formula & symmetry & case & theory & remark & result \\
\hline
Co₂Al₉ & No. 14 & 300 K & r²SCAN & metallic, and in good metals electrons carry most of the heat; the lattice part leaves out scattering by electrons, so may be too high & electronic thermal conductivity by Wiedemann Franz at 300 K 26 W/(m K); lattice thermal conductivity 4.3 W/(m K); isotopically pure lattice thermal conductivity 4.3 W/(m K); lattice thermal conductivity in 100 nm grains 3.1 W/(m K); lattice thermal diffusivity 1.7 mm²/s; isochoric heat capacity 2.47 MJ/(m³ K); heat capacity weighted anharmonic linewidth percent of frequency 1.7 \\
Sc₃ZnO & No. 221 & - & r²SCAN & metallic, and in good metals electrons carry most of the heat & electronic thermal conductivity by Wiedemann Franz at 300 K 31 W/(m K); bulk over shear modulus 1.31; longitudinal sound speed 7.09 km/s; transverse sound speed 4.36 km/s; mean sound speed 4.81 km/s; Debye temperature 564 K; minimum lattice thermal conductivity 1.4 W/(m K) \\